r²SCAN run on YCuW2O8 (P2/c) finished: cell volume (24 atoms) = 292.8 Å³, volume per atom = 12.20 Å³
r²SCAN+U run on ScV2O6 (Pc) finished: cell volume = 193.1 Å³, number of atoms in the cell = 18, volume per atom = 10.73 Å³
r²SCAN run on Mn3MoN4 (Pnma) finished: cell volume = 413.1 Å³, number of formula units Z = 4
r²SCAN+rVV10 run on C28H22N4O2 (P-1) finished: cell volume = 529.8 Å³, number of atoms in the cell = 56